Calculated properties

Compound	Space group	Theory	Result
CoNiSi₂	P4/mmm	SCAN	cell volume V 41.79 Å³; number of formula units Z 1
ReVS₂Se₂	P6̄m2	rVV10	cell volume V 111.9 Å³; number of atoms in the cell 6
TaNbRu₃	Cmcm	HSEsol+SOC	conventional cell volume (Z = 4) 303.1 Å³; volume per atom 15.15 Å³
aluminum niobate (AlNbO₄)	I4̄m2	MACE-MPA-0+D3(BJ) (machine-learned potential)	cell volume 141.0 Å³; number of formula units Z 2
MgHfCu₄	F4̄3m	SCAN	volume of the unit cell 330.1 Å³; number of formula units Z 4
TaMnNiAl	F4̄3m	LDA	unit cell volume (16 atoms) 202.0 Å³
Sr₂Mo₄SiGe₃C₂	I4mm	BEEF-vdW	cell volume V (24 atoms) 416.0 Å³; volume per atom 17.33 Å³
LuCo2Ge2	I4/mmm	r²SCAN+rVV10	volume of the unit cell (10 atoms) 148.7 Å³; volume per atom 14.87 Å³